Computed values

With r2SCAN meta-GGA, we obtain for Zn2In2Bi (No. 127) a unscreened plasma energy of free electrons of 6.89 eV, a least unscreened plasma energy over polarisations of 6.71 eV, a lowest plasmon of 11.36 eV, a plasmonic quality −ε1/ε2 at 633 nm of 1.4, a sunlight absorbed by an opaque piece of 16 % and a daylight through a 10 nm film of 13 %.
Calculations on AgGaTeS (No. 9) (for T = 300 K) with r²SCAN+rVV10 yield a lattice thermal conductivity (a) of 0.88 W/(m K), a lattice thermal conductivity (b) of 0.80 W/(m K) and a lattice thermal conductivity (c) of 1.1 W/(m K).